Simulation summary

Formula & Space group & Functional & Result \\
\hline
TiSiTaC3 & Imm2 & DFT (PBEsol) & D(E) averaged from about 0.2 eV below to about 0.2 eV above EF 0.267 states/eV per atom; G_VRH 175.6 GPa; Hill-averaged Young's modulus 435.8 GPa; free-carrier plasma energy averaged over all directions 5.309 eV; mean ρ0 × λ over crystal directions 11.63 10⁻¹⁶ Ω m²; ν_VRH 0.241 \\
δ-Al3Ni2 & P-3m1 & AM05 & D(E) averaged from about 0.2 eV below to about 0.2 eV above EF 0.265 states/eV per atom \\